First-principles data

compound, space group, system, experimental value, theory, remark, result
cubic perovskite CoO3Sr, Pm-3m, -, "density = 5.605 g/cm³ (perovskite, from unit-cell volume)", r²SCAN, -, volumetric mass density 5.92 g/cm^3; energy relative to competing phases 94 meV per atom; cohesive energy (E_coh) 4.95 eV per atom; density of states at the Fermi energy 0.54 per eV per atom
CrO5Ti2, P-1, -, -, r²SCAN+U, -, volumetric mass density 4.48 g/cm^3; energy relative to competing phases -1 meV per atom
Lu2NiO5, C2/m, -, -, r²SCAN+U, -, volumetric mass density 8.49 g/cm^3; energy relative to competing phases 64 meV per atom
AuNSSi, Pccn, -, -, r²SCAN+rVV10, -, volumetric mass density 6.68 g/cm^3; energy relative to competing phases 96 meV per atom; cohesive energy (E_coh) 4.78 eV per atom
"glassy HfO2-Al2O3-SiO2 (23.1 mol% SiO2 and 15.6 mol% Al2O3, balance HfO2)", -, -, -, r²SCAN+rVV10, a learned potential made the glass, specific mass 6.48 g/cm^3
FeO4Ru, Pnc2, -, -, r²SCAN, -, volumetric mass density 5.99 g/cm^3; energy relative to competing phases -12 meV per atom; cohesive energy (E_coh) 5.06 eV per atom
MnAl4N5, I-4, -, -, r²SCAN, -, volumetric mass density 3.62 g/cm^3; energy relative to competing phases 146 meV per atom; cohesive energy (E_coh) 5.43 eV per atom
amorphous Al67Ba23Si10 oxide, -, -, -, r²SCAN+rVV10, a learned potential made the glass, gravimetric density 3.617 g/cm^3; Young's modulus E 76.542 GPa; mean cation coordination number 4.960; average bond length 2.151 Å; formation energy -3.227 eV per atom
PdTe, Fm-3m, +0.5% biaxial strain in the (001) plane, "unstrained PdTe (kotulskite, nickeline type, P63/mmc): density = 9.18 g/cm³", r²SCAN, -, volumetric mass density 8.924 g/cm^3; mean nearest-neighbour distance 2.779 Å; distance from palladium to the closest atom in its first coordination shell 2.779 Å; d_max from Pd to its first coordination shell 2.799 Å; relative change in the (001) interplanar spacing -0.240 %
Zr2AuIn2, I4/mmm, -, -, r²SCAN, -, volumetric mass density 9.38 g/cm^3; energy relative to competing phases 218 meV per atom; cohesive energy (E_coh) 4.25 eV per atom; density of states at the Fermi energy 0.82 per eV per atom
P3Sc2Y2Zr, P1, -, -, r²SCAN+rVV10, -, volumetric mass density 4.15 g/cm^3; energy relative to competing phases 113 meV per atom; cohesive energy (E_coh) 5.51 eV per atom; density of states at the Fermi energy 0.34 per eV per atom
Rh4Sc3Zn, R-3m, -, -, r²SCAN, -, volumetric mass density 8.13 g/cm^3; energy relative to competing phases 5 meV per atom; cohesive energy (E_coh) 5.38 eV per atom; density of states at the Fermi energy 0.27 per eV per atom
AlCNSi, Pmc21, -, -, r²SCAN+rVV10, -, volumetric mass density 3.24 g/cm^3; energy relative to competing phases 200 meV per atom; cohesive energy (E_coh) 6.07 eV per atom
Sr2CaIn4O9, R32, -, -, HSE, -, volumetric mass density 5.884 g/cm^3; mean nearest-neighbour distance 2.200 Å; a-axis length 5.743 Å; lattice constant c 24.26 Å; mean interatomic distance between strontium and its 3 nearest neighbouring atoms 2.487 Å; mean interatomic distance between calcium and its 3 nearest neighbouring atoms 2.262 Å
melt-quenched amorphous Fe71Zr14Co9Si6, -, -, -, r²SCAN, a learned potential made the glass; some cells are partly ordered, specific mass 7.40 g/cm^3
"glassy SiO2-MgO (29 mol% MgO, balance SiO2)", -, -, -, r²SCAN+rVV10, a learned potential made the glass, gravimetric density 2.524 g/cm^3; Young's modulus E 78.828 GPa; mean cation coordination number 4.168; average bond length 1.747 Å; formation energy -2.961 eV per atom
Be2Ge3As2Te, P-4m2, -, -, r²SCAN+rVV10, -, volumetric mass density 5.07 g/cm^3; energy relative to competing phases 14 meV per atom; cohesive energy (E_coh) 3.80 eV per atom
CrGa2Ni2, Pm, -, -, r²SCAN, -, volumetric mass density 7.54 g/cm^3; energy relative to competing phases 26 meV per atom; cohesive energy (E_coh) 3.99 eV per atom; density of states at the Fermi energy 0.35 per eV per atom
B2FeMn, Pmc21, -, -, r²SCAN, -, volumetric mass density 6.61 g/cm^3; energy relative to competing phases 18 meV per atom; cohesive energy (E_coh) 5.44 eV per atom; density of states at the Fermi energy 0.46 per eV per atom
AuN12Zr23, Pmm2, no spin, -, r²SCAN, -, volumetric mass density 7.03 g/cm^3; cohesive energy (E_coh) 6.62 eV per atom; density of states at the Fermi energy 0.401 per eV per atom
Ge5HfN8, R-3m, -, -, r²SCAN, -, volumetric mass density 7.337 g/cm^3; mean nearest-neighbour distance 1.942 Å; a-axis length 5.934 Å; lattice constant c 14.55 Å; ⟨d⟩ from the Hf site to its 6 NNs 2.120 Å
MnMo3V4, P4/mmm, P4/mmm order with 33% unlike pairs, -, r²SCAN, -, volumetric mass density 8.262 g/cm^3; mean nearest-neighbour distance 2.590 Å
amorphous Hf70Zr20Al10 oxide, -, -, -, r²SCAN+rVV10, a learned potential made the glass, gravimetric density 8.247 g/cm^3; Young's modulus E 155.435 GPa; mean cation coordination number 6.288; average bond length 2.091 Å; formation energy -3.680 eV per atom
Al2CoMn2Ni2Pt, P-4m2, -, -, r²SCAN, -, volumetric mass density 8.78 g/cm^3
CuGaGeS4, I-4, -, "CuGaGeS4 (tetragonal): density = 3.88 g/cm³ (calculated from lattice parameters, X-ray)", r²SCAN, -, volumetric mass density 3.95 g/cm^3; energy relative to competing phases 16 meV per atom; cohesive energy (E_coh) 3.75 eV per atom
Al4Mn3, I4/mmm, -, -, r²SCAN, -, volumetric mass density 4.503 g/cm^3; mean nearest-neighbour distance 2.605 Å; a-axis length 3.074 Å; lattice constant c 21.28 Å; Mn-site bond distance averaged over the first neighbor shell 2.651 Å
Ba3MgS3Te2, P63/m, -, -, r²SCAN+rVV10, -, volumetric mass density 4.72 g/cm^3; energy relative to competing phases 117 meV per atom; cohesive energy (E_coh) 4.35 eV per atom
Co2MnMo, F-43m, -, -, r²SCAN, -, volumetric mass density 8.83 g/cm^3; energy relative to competing phases 265 meV per atom; cohesive energy (E_coh) 4.43 eV per atom; density of states at the Fermi energy 0.72 per eV per atom
ClH3O3Zn2, Pnma, -, -, r²SCAN+rVV10, -, volumetric mass density 3.72 g/cm^3; energy relative to competing phases -11 meV per atom; cohesive energy (E_coh) 3.60 eV per atom
Ag3La4Ni, P4/mmm, -, -, r²SCAN, -, volumetric mass density 7.44 g/cm^3
C7H8CdN4O5S, P21, -, -, r²SCAN+rVV10, -, volumetric mass density 2.38 g/cm^3
Ag5BiSeS3, P-1, -, -, r²SCAN+rVV10, -, volumetric mass density 7.32 g/cm^3; energy relative to competing phases 15 meV per atom; cohesive energy (E_coh) 3.22 eV per atom